Q: What does r2SCAN give for Au₂BaO₄ [I4₁/a] (at 300 K)?
A: The lattice thermal conductivity along the a axis is 11 W m-1 K-1, the phonon thermal conductivity along b is 11 W m-1 K-1 and the lattice thermal conductivity along the c axis is 13 W m-1 K-1.

Q: What does r²SCAN+U give for KFeCl3 [Pnma] (at 300 K)?
A: The lattice thermal conductivity along the a axis is 0.84 W m-1 K-1, the phonon thermal conductivity along b is 1.8 W m-1 K-1 and the lattice thermal conductivity along the c axis is 0.73 W m-1 K-1.

Q: What does r2SCAN give for GaCuGeS₄ [I-4] (at 300 K)?
A: The κ_lat is 11 W m-1 K-1, the isotopically pure lattice thermal conductivity is 11 W m-1 K-1, the lattice thermal conductivity of a polycrystal with 100 nm grains is 4.5 W m-1 K-1, the thermal diffusivity of the lattice is 5.9 mm²/s, the volumetric heat capacity at constant volume is 1.83 MJ/(m³ K) and the heat-capacity-weighted anharmonic phonon linewidth as a percentage of frequency is 1.2.

Task: estimate the r2SCAN result for GaRhF6 [R-3] (at 600 K).
Answer: κ_lat 7.9 W m-1 K-1, isotopically pure lattice thermal conductivity 7.9 W m-1 K-1, lattice thermal conductivity of a polycrystal with 100 nm grains 6.2 W m-1 K-1, thermal diffusivity of the lattice 2.4 mm²/s, volumetric heat capacity at constant volume 3.36 MJ/(m³ K) and heat-capacity-weighted anharmonic phonon linewidth as a percentage of frequency 4.0

Task: estimate the r2SCAN result for CrLa₆Ge₂S₁₄ [P1] (at 300 K).
Answer: κ_lat 1.5 W m-1 K-1, isotopically pure lattice thermal conductivity 1.5 W m-1 K-1, lattice thermal conductivity of a polycrystal with 100 nm grains 1.0 W m-1 K-1, thermal diffusivity of the lattice 0.92 mm²/s, volumetric heat capacity at constant volume 1.60 MJ/(m³ K) and heat-capacity-weighted anharmonic phonon linewidth as a percentage of frequency 2.9

Q: What does r2SCAN give for NiCr5S8 [P2/m] (at 300 K) (remark: metallic, and in good metals electrons carry most of the heat; the lattice part leaves out scattering by electrons, so may be too high)?
A: The κ_lat is 5.2 W m-1 K-1, the isotopically pure lattice thermal conductivity is 5.2 W m-1 K-1, the lattice thermal conductivity of a polycrystal with 100 nm grains is 3.7 W m-1 K-1, the thermal diffusivity of the lattice is 2.3 mm²/s, the volumetric heat capacity at constant volume is 2.21 MJ/(m³ K) and the heat-capacity-weighted anharmonic phonon linewidth as a percentage of frequency is 1.5.

Task: estimate the r²SCAN+U result for rhodochrosite (manganese carbonate) [R-3c] (at 600 K).
Answer: κ_lat 3.4 W m-1 K-1, isotopically pure lattice thermal conductivity 3.4 W m-1 K-1, lattice thermal conductivity of a polycrystal with 100 nm grains 3.0 W m-1 K-1, thermal diffusivity of the lattice 1.0 mm²/s, volumetric heat capacity at constant volume 3.32 MJ/(m³ K) and heat-capacity-weighted anharmonic phonon linewidth as a percentage of frequency 3.8

Q: What does r²SCAN+rVV10 give for Ca₂P₂Se₆ [R-3] (at 300 K)?
A: The lattice thermal conductivity along the a axis is 3.1 W m-1 K-1, the phonon thermal conductivity along b is 3.1 W m-1 K-1 and the lattice thermal conductivity along the c axis is 0.75 W m-1 K-1.

Q: What does r2SCAN give for GaMnCu₂S₄ [I-42m] (at 300 K) (remark: metallic, and in good metals electrons carry most of the heat; the lattice part leaves out scattering by electrons, so may be too high)?
A: The lattice thermal conductivity along the a axis is 12 W m-1 K-1, the phonon thermal conductivity along b is 12 W m-1 K-1 and the lattice thermal conductivity along the c axis is 12 W m-1 K-1.

Task: estimate the r2SCAN result for AuLaO₃ [P2₁/m] (at 300 K).
Answer: κ_lat 11 W m-1 K-1, isotopically pure lattice thermal conductivity 11 W m-1 K-1, lattice thermal conductivity of a polycrystal with 100 nm grains 6.3 W m-1 K-1, thermal diffusivity of the lattice 5.1 mm²/s, volumetric heat capacity at constant volume 2.12 MJ/(m³ K) and heat-capacity-weighted anharmonic phonon linewidth as a percentage of frequency 1.7

Task: estimate the r2SCAN result for Sr₂Sb₂O₅ [Pnma] (at 300 K).
Answer: κ_lat 3.0 W m-1 K-1, isotopically pure lattice thermal conductivity 3.0 W m-1 K-1, lattice thermal conductivity of a polycrystal with 100 nm grains 2.0 W m-1 K-1, thermal diffusivity of the lattice 1.6 mm²/s, volumetric heat capacity at constant volume 1.89 MJ/(m³ K) and heat-capacity-weighted anharmonic phonon linewidth as a percentage of frequency 2.6

Task: estimate the r2SCAN result for La₂SiO₄Se [Pbcm] (at 300 K).
Answer: lattice thermal conductivity along the a axis 1.9 W m-1 K-1, phonon thermal conductivity along b 2.5 W m-1 K-1 and lattice thermal conductivity along the c axis 2.1 W m-1 K-1

Q: What does r²SCAN+rVV10 give for Ba₃Si₂P₄ [C2/c] (at 600 K)?
A: The κ_lat is 0.69 W m-1 K-1, the isotopically pure lattice thermal conductivity is 0.70 W m-1 K-1, the lattice thermal conductivity of a polycrystal with 100 nm grains is 0.59 W m-1 K-1, the thermal diffusivity of the lattice is 0.49 mm²/s, the volumetric heat capacity at constant volume is 1.43 MJ/(m³ K) and the heat-capacity-weighted anharmonic phonon linewidth as a percentage of frequency is 4.5.

Q: What does r2SCAN give for RuPtSrO₆ [P312] (at 600 K) (remark: metallic, and in good metals electrons carry most of the heat; the lattice part leaves out scattering by electrons, so may be too high)?
A: The lattice thermal conductivity along the a axis is 3.4 W m-1 K-1, the phonon thermal conductivity along b is 3.4 W m-1 K-1 and the lattice thermal conductivity along the c axis is 1.5 W m-1 K-1.

Task: estimate the r²SCAN+U result for InNi₂SbO₆ [R3] (at 600 K).
Answer: lattice thermal conductivity along the a axis 5.9 W m-1 K-1, phonon thermal conductivity along b 5.9 W m-1 K-1 and lattice thermal conductivity along the c axis 6.2 W m-1 K-1

Task: estimate the r2SCAN result for sillimanite (Al₂SiO₅) (at 600 K).
Answer: κ_lat 8.9 W m-1 K-1, isotopically pure lattice thermal conductivity 9.0 W m-1 K-1, lattice thermal conductivity of a polycrystal with 100 nm grains 6.9 W m-1 K-1, thermal diffusivity of the lattice 2.6 mm²/s, volumetric heat capacity at constant volume 3.43 MJ/(m³ K) and heat-capacity-weighted anharmonic phonon linewidth as a percentage of frequency 2.0

Task: estimate the r²SCAN+U result for WCrBiO₆ [P4₂nm] (at 600 K).
Answer: κ_lat 2.3 W m-1 K-1, isotopically pure lattice thermal conductivity 2.3 W m-1 K-1, lattice thermal conductivity of a polycrystal with 100 nm grains 2.1 W m-1 K-1, thermal diffusivity of the lattice 0.74 mm²/s, volumetric heat capacity at constant volume 3.11 MJ/(m³ K) and heat-capacity-weighted anharmonic phonon linewidth as a percentage of frequency 6.8

Q: What does r²SCAN+rVV10 give for SbSe₂ [C2/m] (at 300 K)?
A: The κ_lat is 1.8 W m-1 K-1, the isotopically pure lattice thermal conductivity is 1.8 W m-1 K-1, the lattice thermal conductivity of a polycrystal with 100 nm grains is 1.4 W m-1 K-1, the thermal diffusivity of the lattice is 1.2 mm²/s, the volumetric heat capacity at constant volume is 1.41 MJ/(m³ K) and the heat-capacity-weighted anharmonic phonon linewidth as a percentage of frequency is 5.4.

Q: What does r²SCAN+rVV10 give for La₂BaSe₄ [Cmcm] (at 600 K)?
A: The lattice thermal conductivity along the a axis is 0.82 W m-1 K-1, the phonon thermal conductivity along b is 0.70 W m-1 K-1 and the lattice thermal conductivity along the c axis is 0.59 W m-1 K-1.

Task: estimate the r2SCAN result for YbLaS₃ [Pnma] (at 300 K).
Answer: κ_lat 1.5 W m-1 K-1, isotopically pure lattice thermal conductivity 1.5 W m-1 K-1, lattice thermal conductivity of a polycrystal with 100 nm grains 1.2 W m-1 K-1, thermal diffusivity of the lattice 0.94 mm²/s, volumetric heat capacity at constant volume 1.58 MJ/(m³ K) and heat-capacity-weighted anharmonic phonon linewidth as a percentage of frequency 2.5

Task: estimate the r2SCAN result for Ho₂Te₄O₁₁ [C2/c] (at 300 K).
Answer: lattice thermal conductivity along the a axis 3.2 W m-1 K-1, phonon thermal conductivity along b 2.6 W m-1 K-1 and lattice thermal conductivity along the c axis 2.3 W m-1 K-1

Task: estimate the r2SCAN result for Ba2Y(CO3)2F3 [Pbcn] (at 600 K).
Answer: κ_lat 1.0 W m-1 K-1, isotopically pure lattice thermal conductivity 1.0 W m-1 K-1, lattice thermal conductivity of a polycrystal with 100 nm grains 0.96 W m-1 K-1, thermal diffusivity of the lattice 0.40 mm²/s, volumetric heat capacity at constant volume 2.60 MJ/(m³ K) and heat-capacity-weighted anharmonic phonon linewidth as a percentage of frequency 7.0

Q: What does r2SCAN give for TiPb₃O₅ [P2₁] (at 300 K)?
A: The lattice thermal conductivity along the a axis is 1.1 W m-1 K-1, the phonon thermal conductivity along b is 0.88 W m-1 K-1 and the lattice thermal conductivity along the c axis is 1.2 W m-1 K-1.

Q: What does r²SCAN+rVV10 give for TiRb₂P₂ [Ibam] (at 300 K)?
A: The κ_lat is 2.0 W m-1 K-1, the isotopically pure lattice thermal conductivity is 2.0 W m-1 K-1, the lattice thermal conductivity of a polycrystal with 100 nm grains is 1.7 W m-1 K-1, the thermal diffusivity of the lattice is 1.6 mm²/s, the volumetric heat capacity at constant volume is 1.23 MJ/(m³ K) and the heat-capacity-weighted anharmonic phonon linewidth as a percentage of frequency is 3.1.

Q: What does r²SCAN+rVV10 give for Al₂MgSe₂S₂ [R-3m] (at 600 K)?
A: The lattice thermal conductivity along the a axis is 10 W m-1 K-1, the phonon thermal conductivity along b is 10 W m-1 K-1 and the lattice thermal conductivity along the c axis is 1.2 W m-1 K-1.

Task: estimate the r2SCAN result for BaHfB₂O₆ [R-3c] (at 300 K).
Answer: lattice thermal conductivity along the a axis 2.3 W m-1 K-1, phonon thermal conductivity along b 2.3 W m-1 K-1 and lattice thermal conductivity along the c axis 1.5 W m-1 K-1

Q: What does r2SCAN give for PbRaSi₂O₆ [Cmcm] (at 300 K)?
A: The phonon thermal conductivity along b is 0.92 W m-1 K-1.

Q: What does r2SCAN give for ZnCu₂GeTeS₃ [Cm] (at 300 K)?
A: The lattice thermal conductivity along the a axis is 7.2 W m-1 K-1, the phonon thermal conductivity along b is 5.8 W m-1 K-1 and the lattice thermal conductivity along the c axis is 6.5 W m-1 K-1.

Q: What does r2SCAN give for Zn₃HgS₄ [Pmn2₁] (at 300 K)?
A: The κ_lat is 4.2 W m-1 K-1, the isotopically pure lattice thermal conductivity is 4.3 W m-1 K-1, the lattice thermal conductivity of a polycrystal with 100 nm grains is 2.1 W m-1 K-1, the thermal diffusivity of the lattice is 2.3 mm²/s, the volumetric heat capacity at constant volume is 1.80 MJ/(m³ K) and the heat-capacity-weighted anharmonic phonon linewidth as a percentage of frequency is 1.7.

Q: What does r2SCAN give for Mg₂BiYO₆ [R3] (at 300 K)?
A: The κ_lat is 7.7 W m-1 K-1, the isotopically pure lattice thermal conductivity is 7.7 W m-1 K-1, the lattice thermal conductivity of a polycrystal with 100 nm grains is 4.5 W m-1 K-1, the thermal diffusivity of the lattice is 2.9 mm²/s, the volumetric heat capacity at constant volume is 2.65 MJ/(m³ K) and the heat-capacity-weighted anharmonic phonon linewidth as a percentage of frequency is 1.5.

Q: What does r2SCAN give for V₃B₂ [P4/mbm] (at 600 K) (remark: metallic, and in good metals electrons carry most of the heat; by r2SCAN, their part is 75 W/(m K) at 300 K; the lattice part leaves out scattering by electrons, so may be too high)?
A: The κ_lat is 51 W m-1 K-1, the isotopically pure lattice thermal conductivity is 51 W m-1 K-1, the lattice thermal conductivity of a polycrystal with 100 nm grains is 26 W m-1 K-1, the thermal diffusivity of the lattice is 13 mm²/s, the volumetric heat capacity at constant volume is 3.86 MJ/(m³ K) and the heat-capacity-weighted anharmonic phonon linewidth as a percentage of frequency is 0.71.

Q: What does r²SCAN+rVV10 give for Ca₆Te₅ [C2/m] (at 300 K)?
A: The lattice thermal conductivity along the a axis is 4.8 W m-1 K-1, the phonon thermal conductivity along b is 4.2 W m-1 K-1 and the lattice thermal conductivity along the c axis is 4.9 W m-1 K-1.